DFT results

Compound, Symmetry, Method, Result
KO6ScZn4, R-3m, DFT (r2SCAN), cell volume V (hexagonal axes) 447.1 Å³; number of atoms in the cell 36; volume per atom 12.42 Å³
Mo3SSe4Te, Cm, PBE+D3(BJ), cell volume (18 atoms) 361.9 Å³
Pd4AuIn, C2/m, SevenNet-l3i5 (machine-learned potential), volume of the unit cell 199.9 Å³; number of atoms in the cell 12
Co3InMn2, P-3m1, SOGGA, conventional cell volume (Z = 2) 144.7 Å³
Ba2CaO6Ta, C2/m, DFT (PBEsol), unit cell volume (20 atoms) 301.6 Å³
AlB2-type B2Hf, P6/mmm, DFT (r2SCAN), volume of the conventional unit cell 29.67 Å³; number of formula units Z 1
Cu2Co3O4, I-42m, r2SCAN+U, unit-cell volume (Z = 2) 218.5 Å³
CoRu5Ta4, C2/m, PET-OMat-S (machine-learned potential), unit-cell volume 305.4 Å³; number of atoms in the cell 20